First-principles data

Formula, Space group, Case, Functional, Result
MgBaPF, "P4/nmm, No. 129", holes, HSE06 + SOC, Seebeck coefficient at 600 K (doping 1e+18 per cm³) 723 μV/K; Seebeck coefficient at 600 K (doping 1e+19 per cm³) 525 μV/K; Seebeck coefficient at 600 K (doping 1e+20 per cm³) 328 μV/K; Seebeck coefficient at 600 K (doping 1e+21 per cm³) 146 μV/K
SiH3Te, "P-1, No. 2", -, r2SCAN+rVV10, energy above hull 51 meV/atom; cohesive energy 2.85 eV/atom; density 2.87 g/cm³; formation energy with spin-orbit coupling 0.019 eV/atom